According to r2SCAN+rVV10, C5H6N4O in P2_1, No. 4 has a nearest neighbours (H–O) of 1.00 Å, a nearest neighbours (H–N) of 1.01 Å, a nearest neighbours (C–H) of 1.08 Å and a nearest neighbours (C–N) of 1.30 Å.

At the r2SCAN+rVV10 level, PbYbBr4 in P2/m, No. 10 shows a nearest neighbours (Yb–Br) of 2.88 Å and a nearest neighbours (Pb–Br) of 3.03 Å.

According to r2SCAN meta-GGA, SrZn2In2 in I4/mmm, No. 139 has a nearest neighbours (Zn–In) of 2.71 Å and a nearest neighbours (Sr–In) of 3.54 Å.

According to r2SCAN meta-GGA, LiAc2BiO6 in P2_1/c, No. 14 has a nearest neighbours (Bi–O) of 2.10 Å, a nearest neighbours (Li–O) of 2.16 Å and a nearest neighbours (Ac–O) of 2.51 Å.

At the r2SCAN meta-GGA level, EuCu5In in R-3m shows a nearest neighbours (Cu–Cu) of 2.49 Å, a nearest neighbours (Cu–In) of 2.66 Å and a nearest neighbours (Eu–Cu) of 2.91 Å.

According to r2SCAN+U, monophosphate tungsten bronze W4O10(PO4) has a nearest neighbours (P–O) of 1.52 Å and a nearest neighbours (W–O) of 1.81 Å.

At the r2SCAN+rVV10 level, Fr2NaInSb2 in Ibam, No. 72 shows a nearest neighbours (In–Sb) of 2.92 Å, a nearest neighbours (Na–Sb) of 3.21 Å and a nearest neighbours (Fr–Sb) of 3.87 Å.

At the r2SCAN+rVV10 level, C9H6Br3F6N3O4S2 in P-1, No. 2 shows a nearest neighbours (C–H) of 1.07 Å, a nearest neighbours (C–C) of 1.20 Å, a nearest neighbours (C–F) of 1.33 Å, a nearest neighbours (C–N) of 1.34 Å, a nearest neighbours (O–S) of 1.44 Å and a nearest neighbours (N–S) of 1.59 Å.

At the r2SCAN meta-GGA level, CaCdSnF6 in P312, No. 149 shows a nearest neighbours (Cd–F) of 2.24 Å, a nearest neighbours (Ca–F) of 2.26 Å and a nearest neighbours (Sn–F) of 2.41 Å.

According to r2SCAN+rVV10, C13H16I2N4O in P-1 has a nearest neighbours (H–N) of 1.02 Å, a nearest neighbours (C–H) of 1.07 Å, a nearest neighbours (C–O) of 1.22 Å, a nearest neighbours (C–N) of 1.34 Å and a nearest neighbours (H–I) of 2.47 Å.

According to r2SCAN meta-GGA, La8Ru2Rh3 in C2/m has a nearest neighbours (La–Ru) of 2.67 Å and a nearest neighbours (La–Rh) of 2.78 Å.

According to r2SCAN meta-GGA, Ni7Ga3 in C2/m has a nearest neighbours (Ni–Ga) of 2.40 Å and a nearest neighbours (Ni–Ni) of 2.50 Å.